Simulation summary

Ba3Ga2O6 (I4/mmm) by SevenNet-l3i5+D3(BJ) (machine-learned potential) => volume of the conventional unit cell (22 atoms) 346.9 Å³
WGaF6 (F-43m) by PBEsol+SOC => volume of the conventional unit cell (32 atoms) 580.3 Å³
CsZr2(AsO4)3 (P213) by r2SCAN meta-GGA => volume of the conventional unit cell (72 atoms) 1208 Å³
NdPtGa3 (I-4m2) by r²SCAN+rVV10 => volume of the conventional unit cell 187.0 Å³, number of atoms in the cell 10
lead chloride fluoride (Fddd) by HSE06 hybrid DFT => volume of the conventional unit cell 1211 Å³, number of formula units Z 16, volume per atom 25.23 Å³
Hg4ZnTe5 (I-4m2) by Stillinger-Weber (force field) => volume of the conventional unit cell 650.9 Å³, number of formula units Z 2
MgSn2CdS4 (Cmmm) by r2SCAN meta-GGA => volume of the conventional unit cell 348.6 Å³, number of atoms in the cell 16
Sc2In4O9 (P-3c1) by HSE06 hybrid DFT => volume of the conventional unit cell (30 atoms) 370.5 Å³
Cu2PtAl3 (Cmmm) by DFT (PBEsol) => volume of the conventional unit cell (12 atoms) 162.1 Å³, volume per atom 13.51 Å³
Zr6AuSn (Pm-3) by r2SCAN meta-GGA => volume of the conventional unit cell 172.1 Å³, number of formula units Z 1
In5AlP6 (C2/m) by DFT (PBEsol) => volume of the conventional unit cell (Z = 2) 470.4 Å³
Rb2RuF6 (P-3m1) by CHGNet 0.3.0 (machine-learned potential) => volume of the conventional unit cell (9 atoms) 155.7 Å³